Q: What does LDA give for tetragonal Au2 Bi1 Sb1 Sr2 in P-4m2 (remark: doubtful: it includes the strain energy of another functional's geometry)?
A: The alloy formation enthalpy from the F-43m parent compounds SrAuBi and SrAuSb is 1.534 meV/atom.